With r²SCAN+rVV10, we obtain for amorphous Hf72Si19Zr9 oxynitride with 50% N (remark: a learned potential made the glass) a harmonic specific heat at 100 K of 0.117 kJ/(kg K), a harmonic specific heat at 150 K of 0.172 kJ/(kg K), a harmonic specific heat at 200 K of 0.218 kJ/(kg K), a harmonic specific heat at 250 K of 0.253 kJ/(kg K), a harmonic specific heat at 300 K of 0.281 kJ/(kg K) and a harmonic specific heat at 400 K of 0.317 kJ/(kg K).

Calculations on MgIrAgIn (F-43m) with r2SCAN yield a bulk modulus K of 128 GPa.

Calculations on C22H15Cl2O6P (P1) with r²SCAN+rVV10 yield an effective mass of holes at an angle of 4° to [110] of 3.4 m₀, a hole eff. mass (6° from ab-plane normal) of 16 m₀ and an effective mass of holes at an angle of 5° to [1−10] of 37 m₀.

Calculations on Cr3Ge (P63/mmc) with r2SCAN yield a calculated Eg of 0.00 eV. Experimentally, Cr3Ge (A15, Pm-3n) has a band gap of 0 eV (a metal, no gap).

Calculations on YScCu2O2S2 (P4mm) with r²SCAN+D3(BJ)-ATM yield a frequency of the lowest Γ-point optical mode (negative values denote imaginary frequencies) of 42.16 cm⁻¹, an average ε∞ of 7.074 and a polarization-averaged long-wavelength refractive index of 2.660.

Calculations on CsSr5N10 (P4/nmm) with r²SCAN+rVV10 yield a net spin moment of 0.01 μB/atom.

With r2SCAN, we obtain for Mg2(O2)F5 (Cmmm) a band-gap shift per unit pressure of 24.6 meV/GPa, a calculated bandgap volume deformation potential αV of -1.99 eV, a calculated direct-gap volume deformation potential aV of -2.10 eV, a relative change in magnetic moment per unit volumetric strain, (dM/M)/(dV/V) of 0.38 and a bulk modulus of 80.7 GPa.

With G0W0 from r²SCAN, we obtain for SrV2O5 (Pmmn) (start: r²SCAN) a r2SCAN+G0W0 band gap of 2.55 eV, a smallest same-spin direct gap from G0W0 on top of r²SCAN of 2.60 eV, an energy separation between spin-up and spin-down conduction band edges from one-shot GW on r2SCAN of 0.00 eV and a VBM spin splitting from G0W0 with an r2SCAN starting point of 0.00 eV.

With r²SCAN+rVV10, we obtain for BaAg2SiSe4 (I-42m) (remark: has imaginary modes; without LO-TO splitting) a maximum zone-center phonon frequency (no LO-TO splitting) of 413 cm⁻¹.

Calculations on Ba8RhPt2Sb (P2/m) with r2SCAN yield a barium 5p occupation number per atom of 6.0, a band center ε_5p − EF of occupied Ba states of -14.17 eV, a rhodium 4d occupation number per atom of 9.1, a band center ε_4d − EF of occupied Rh states of -1.67 eV, a platinum 5d occupation number per atom of 9.6 and a band center ε_5d − EF of occupied Pt states of -2.83 eV.

Calculations on La4SnSi3 (Cm) with r2SCAN yield a relative change in magnetic moment per unit volumetric strain, (dM/M)/(dV/V) of 2.83 and a bulk modulus of 63.5 GPa.

Calculations on Ni2Ga2Ge (C2/m) with SOGGA yield a volume of 13.5 Å3/atom.

With r²SCAN+rVV10, we obtain for Li2MgF4 (P4122) a volumetric mass density of 2.75 g/cm3, an energy relative to competing phases of 22 meV atom⁻¹ and a cohesive energy of 4.70 eV atom⁻¹.

With r²SCAN+rVV10, we obtain for CaZrBi2 (R-3m) a mean atoms-in-molecules (AIM) basin volume for Ca of 15.0 Å3, a mean atoms-in-molecules (AIM) basin volume for Zr of 17.2 Å3 and a mean atoms-in-molecules (AIM) basin volume for Bi of 43.0 Å3.

With r2SCAN, we obtain for KLiAgF6 (C2) a nearest-neighbour Ag–F distance of 1.92 Å, a nearest-neighbour Li–F distance of 1.93 Å and a nearest-neighbour K–F distance of 2.61 Å.

Calculations on V2Sn (I4/mmm) with vdW-DF-C09 yield an enthalpy of formation of -0.08 eV atom⁻¹.

With r2SCAN, we obtain for Sr3Au3In8 (Immm) a wavelength of the dip in R(λ) of 620 nm and a R_min at the reflectivity dip of 61 %.

With HSE06, we obtain for Sc4ZrO4 (I4/m) a D(E) averaged from about 0.2 eV below to about 0.2 eV above EF of 0.321 states/eV per atom.

With r²SCAN with HSE06 band edges, we obtain for interstitial Si (Si_i) in beta-NaFeO2-type MgSiN2 an E_ZPL (hole capture, initial charge +1) of 3.25 eV, a dFC (hole capture, initial charge state +1) of 1.64 eV, an emission peak energy for radiative hole capture in charge state +1 of 1.61 eV and a full width at half maximum of the emission band at 300 K for hole capture at charge +1 of 0.77 eV.

Calculations on Mn5Fe4O12 (P-1) with r²SCAN+U yield a volume of 11.2 Å3/atom.

With r2SCAN, we obtain for ordered MgSn0.5Si0.5N2 (Cm) (1/1 SL) a volume of 12.3 Å3/atom.

Calculations on KCdIrH6 (F-43m) with BLYP+D3(BJ)+SOC yield an electron effective mass m* of 1.14 m₀.

With r²SCAN+rVV10, we obtain for the Mössbauer signal from 121Sb nuclei in SbN2Se2 (C2/m) an antimony isomer shift referenced to InSb of -3.75 mm/s, an eQV_zz(Sb) of -0.88 mm/s, a main component Vzz of the EFG tensor at Sb of 2.01 ×10²¹ V/m² and a quadrupole asymmetry parameter for antimony of 0.08.

Calculations on LiCu3MnSe4 (P-43m) with r2SCAN yield an absorption cross section per unit volume of a small sphere in water from 400 to 700 nm of 9.7 μm²/μm³ and an absorption cross section per unit volume of a small sphere in water from 700 to 1350 nm of 19 μm²/μm³.

Calculations on the (111) face of BaSeF (C2/m) (outermost layer Se, subsurface F, from the bulk band edges) with HSE06 yield a surface EA of 2.03 eV.

With r²SCAN+rVV10, we obtain for Rb3CdBr5 (I4/mcm) a volume of 35.0 Å3/atom.

Calculations on CsCl-type LiAg (Pm-3m) with r²SCAN+SOC (remark: The undoped crystal's own electrons and holes change the coefficient by 10 μV/K or more up to 10²⁰ per cm³ at 300 K, up to 10²¹ at 600 K and up to 10²¹ at 900 K, and the second set's often at heavier doping and lower temperature too. Those values, of which some even have their sign reversed, hang on the overlap, and on giving electrons and holes the same relaxation time. r2SCAN can close a real gap. HSE06 gives these bands no gap) yield an undoped Seebeck coefficient at 300 K in the density-of-states scattering model of 0 μV/K, an undoped Seebeck coefficient at 600 K in the density-of-states scattering model of 1 μV/K and an undoped Seebeck coefficient at 900 K in the density-of-states scattering model of 2 μV/K.

With r²SCAN+rVV10, we obtain for C22H40N2O4 (P-1) a mean atoms-in-molecules (AIM) basin volume for C of 8.2 Å3, a mean atoms-in-molecules (AIM) basin volume for H of 6.5 Å3, a mean atoms-in-molecules (AIM) basin volume for O of 17.7 Å3 and a mean atoms-in-molecules (AIM) basin volume for N of 14.1 Å3.

Calculations on BaCuCmSe3 (Cmcm) with r²SCAN+rVV10 yield an E_hull of 0.0 meV atom⁻¹, a cohesive energy of 4.89 eV atom⁻¹, a volumetric mass density of 7.24 g/cm3, a total magnetic moment of 0.00 μB per formula unit and a ΔHf (incl. SOC) of -1.776 eV atom⁻¹.

With r²SCAN shifted to the HSE06 gap, we obtain for RbAlH2 (Pnma) a refractive index extrapolated to infinite wavelength of 2.16, an electronic dielectric constant of 4.64, a refractive index at a wavelength of 589 nm of 2.84, a long-wavelength birefringence of 0.671, an optical anisotropy Δn (589 nm) of 2.057 and a direct optical absorption onset E_onset at 1 μm⁻¹ of 1.81 eV.

With optB88-vdW, we obtain for 2H-Ge (under uniaxial strain of -1% in the [1-100] direction) a frequency of the lowest Γ-point optical mode (negative values denote imaginary frequencies) of 48.39 cm⁻¹.

Calculations on a neutral Ta-on-Zr antisite (Ta_Zr) in ZrTa2 (Fd-3m) (simulation box of 24 atoms) with r²SCAN+SOC yield a D(E) averaged from about 0.4 eV below to about 0.4 eV above EF of 1.662 states/eV per atom.